{"formula": "CaCrAs2O7", "sg": "P21/c", "xc": "r²SCAN+U shifted to the HSE06 gap", "n∞": 1.78, "high-frequency dielectric constant": 3.15, "n at 589 nm": 1.81, "long-wavelength refractive-index anisotropy": 0.029, "double refraction for 589 nm light": 0.027, "photon energy at which the direct absorption coefficient reaches 1 μm⁻¹ [eV]": 3.35}
{"formula": "rubidium lead arsenide (RbPbAs)", "sg": "P3m1", "xc": "r²SCAN shifted to the HSE06 gap+SOC", "n∞": 3.43, "high-frequency dielectric constant": 11.7, "n at 589 nm": 3.41, "long-wavelength refractive-index anisotropy": 0.617, "double refraction for 589 nm light": 0.981, "photon energy at which the direct absorption coefficient reaches 1 μm⁻¹ [eV]": 0.52}